Computed values

At the r2SCAN+rVV10 and r2SCAN level, GaAl2Sb3 (space group #9) shows an elastic constant (C44) of 29.4 GPa, an elastic constant (C55) of 29.2 GPa, an elastic constant (C66) of 35.6 GPa, an elastic constant (C15) of 9.1 GPa, an elastic constant (C25) of -8.9 GPa and an elastic constant (C35) of -0.1 GPa.
At the r²SCAN level, CoRuRh6 (space group #123) shows an elastic constant (C11) of 503 GPa, an elastic constant (C12) of 112 GPa, an elastic constant (C13) of 197 GPa, an elastic constant (C33) of 436 GPa, an elastic constant (C44) of 205 GPa and an elastic constant (C66) of 114 GPa.